Simulation summary

| crystal | space group | method | remark | result | experimental value |
|---|---|---|---|---|---|
| Al2GeS4 | No. 66 | r2SCAN | has imaginary modes | most imaginary phonon frequency -136 cm-1; highest phonon frequency 520 cm-1; highest longitudinal phonon frequency at gamma 514 cm-1 | - |
| GeVO2 | No. 12 | r2SCAN+U | has imaginary modes | most imaginary phonon frequency -174 cm-1 | - |
| Sr2PtZrO6 | No. 225 | r2SCAN | has imaginary modes | most imaginary phonon frequency -139 cm-1; highest phonon frequency 850 cm-1 | - |
| KCd4P3 | R-3m | r2SCAN | has imaginary modes | most imaginary phonon frequency -22 cm-1; highest phonon frequency 304 cm-1; highest longitudinal phonon frequency at gamma 295 cm-1 | - |
| Sr2IrNbO6 | C2/m | r2SCAN | has imaginary modes | most imaginary phonon frequency -47 cm-1; highest phonon frequency 829 cm-1 | - |
| defect pyrochlore silver metaantimonate | - | r2SCAN | has imaginary modes | most imaginary phonon frequency -39 cm-1; highest phonon frequency 845 cm-1 | - |
| BiGaGeO5 | C2/c | r2SCAN | has imaginary modes | most imaginary phonon frequency -45 cm-1; highest phonon frequency 813 cm-1; highest longitudinal phonon frequency at gamma 808 cm-1 | - |
| LaCuMg2S4 | Cmcm | r2SCAN | has imaginary modes | most imaginary phonon frequency -46 cm-1; highest phonon frequency 377 cm-1 | - |
| MnNbVSe4 | No. 8 | r2SCAN | has imaginary modes | most imaginary phonon frequency -88 cm-1 | - |
| Sb3O2F5 | No. 13 | r2SCAN+rVV10 | has imaginary modes | most imaginary phonon frequency -16 cm-1; highest phonon frequency 732 cm-1 | - |
| Ba2AlSe4 | No. 11 | r2SCAN+rVV10 | has imaginary modes | most imaginary phonon frequency -155 cm-1; highest phonon frequency 401 cm-1 | - |
| digallium trisulfide (Ga2S3) | No. 166 | r2SCAN+rVV10 | has imaginary modes | most imaginary phonon frequency -175 cm-1; highest phonon frequency 360 cm-1; highest longitudinal phonon frequency at gamma 351 cm-1 | Ga2S3 (γ, F-43m): zone-centre LO phonon = 10.8 THz (298 K, infrared reflectivity) |